- rhombohedral BaMg₂Zn₄Al intermetallic (#166): DFT-r2SCAN unit cell volume (hexagonal axes, 24 atoms) 524.4 Å³
- hexagonal Mg₃PtAl₃Ge₂ (magnesium platinum aluminum germanide) (#189): DFT-r2SCAN unit cell volume 157.6 Å³, number of atoms in the cell 9
- monoclinic GeSi₂N₄ (#11): PET-OMat-S (machine-learned potential) volume of the unit cell (14 atoms) 158.0 Å³, volume per atom 11.28 Å³
- monoclinic Na₂CrF₄ (sodium chromium fluoride) (#14): DFT-r2SCAN unit cell volume (Z = 2) 177.0 Å³, volume per atom 12.64 Å³
- tetragonal Cr₅Nb₂W₂O₁₈ (chromium niobium tungsten oxide) (#102): r²SCAN+U unit cell volume 576.2 Å³, number of formula units Z 2
- Sc3C2Cl (P-3m1): r²SCAN+rVV10 volume of the unit cell (6 atoms) 89.28 Å³
- orthorhombic Cd₂MgS₂Se (#44): PET-OMAD-S (machine-learned potential) unit-cell volume (Z = 2) 301.1 Å³
- orthorhombic Pb₂HfTiO₆ (lead hafnium titanium oxide) (#38): DFT-PBEsol volume of the conventional unit cell 264.6 Å³, number of formula units Z 2, volume per atom 13.23 Å³